{"formula": "Ti6SnPb", "sg": "P-3, #147", "case": "3/3 SL", "xc": "hybrid DFT (HSE06)", "calculated band gap [eV]": 0.00}
{"formula": "InTa0.75Nb0.25O4", "sg": "P2/c, #13", "case": "random alloy", "xc": "hybrid DFT (HSE06)", "calculated band gap [eV]": 5.09}
{"formula": "Sc4PdSnO", "sg": "Cmcm, #63", "xc": "DFT (r2SCAN)", "calculated band gap [eV]": 0.00}
{"formula": "Y6Rh5Pd", "sg": "Cmmm, #65", "case": "(010) surface plane, film thickness 14.4 Å", "xc": "DFT (PBEsol)", "calculated band gap [eV]": 0.00}